crystal  space group  method  cell volume V [Å³]  number of formula units Z  volume per atom [Å³]
LaHTe  P4/nmm  r2SCAN+rVV10  134.8  2  22.47